DFT results

Formula; Space group; Case; Theory; Result
TiNbSb; Pnma, no. 62; -; DFT-r2SCAN; "minimum Nb–Sb interatomic distance 2.78 Å; minimum Ti–Sb interatomic distance 2.84 Å"
Cd4ZnHgS4Se2; Cm, no. 8; -; DFT (LDA); direction-averaged hole mass mh (harmonic mean) 0.251 m_0
Ti4Cr; I4/m; on the lattice of V4Cr; DFT-PBEsol; minimum optical phonon frequency ω_min at the Γ point (imaginary modes negative) 109.5 1/cm
MgTi2VO6; R3, no. 146; at 600 kelvin; r²SCAN+U; "phonon thermal conductivity 5.8 W m-1 K-1; lattice thermal conductivity without isotope scattering 5.9 W m-1 K-1; κ_lat (grain size 100 nm) 4.7 W m-1 K-1; phononic thermal diffusivity 1.6 mm²/s; constant-volume volumetric heat capacity ρc_v 3.71 MJ/(m³ K); anharmonic phonon linewidth as a percentage of phonon frequency (weighted by heat capacity) 3.0"
NbV2Ru3; Pmma, no. 51; -; DFT-r2SCAN; magnetization M 0.00 μB/atom
Ca4PdGe; C2/c, no. 15; -; DFT-r2SCAN; "Drude plasma frequency 2.29 eV; vF,rms 3.50 ×10⁵ m/s; ρ0 × λ 35.4 ×10⁻¹⁶ Ω m²; ħω_p,min 1.82 eV; maximum plasma frequency 2.87 eV; figure of merit ρλ along the optimal transport axis 24.5 ×10⁻¹⁶ Ω m²"
ordered Hf0.5Zr0.5O2; P-1, no. 2; oxygen 1s core state, reference: IrO2, in space group 136; DFT-r2SCAN; "binding energy with respect to the top of the valence band 528.00 eV; shift in binding energy -2.00 eV; ΔBE (initial-state contribution) -3.58 eV; core-hole screening contribution to the binding energy shift 1.57 eV"
hcp Os; -; -; DFT-r2SCAN; "bare intraband plasma frequency ħω_p 8.61 eV; αs (opaque sample) 36 %; daylight transmittance of a 10 nm film 22 %; mean imaginary dielectric constant ε₂ due to interband transitions at wavelengths of 800 to 2500 nm 18"